{"formula": "Y4Sn2Ge", "sg": "C2/m, no. 12", "xc": "r2SCAN", "density of electronic states at εF [per eV per atom]": 0.48}
{"formula": "MgHgGe2As4", "sg": "I-4", "xc": "MACE-MPA-0 (machine-learned potential)", "remark": "without LO-TO splitting", "maximum zone-center phonon frequency (no LO-TO splitting) [cm-1]": 280}
{"formula": "Ge6S3Se2Te", "sg": "Cm, no. 8", "case": "ε_biax = +2.4% in the (001) plane, all other strains zero", "xc": "PBEsol", "E(ε) − E(0) [meV atom⁻¹]": 9.718, "average in-plane stress (σxx + σyy)/2 (tensile > 0) [GPa]": 2.999}
{"formula": "Sr2ZnSbP", "sg": "P21/m, no. 11", "xc": "r2SCAN+rVV10", "average vibrational frequency of the strontium atoms [cm-1]": 106, "average vibrational frequency of the zinc atoms [cm-1]": 140, "average vibrational frequency of the antimony atoms [cm-1]": 97, "average vibrational frequency of the phosphorus atoms [cm-1]": 248}